β-AlxIn1−xGaO3 (x = 0.75)–β-(AlxGa1−x)2O3 (x = 0.25) heterointerface, pseudomorphic on β-Al0.75In0.25GaO3(001) by a dielectric-dependent hybrid with spin–orbit coupling (remark: this method failed a lab check: barrier for holes) => hole barrier from the first layer into the second -0.053 eV
As3 S2 Sb1 Se4 (Cm) by PET-OMat-S+D3(BJ) (machine-learned potential) => volume 22.8 Å³ per atom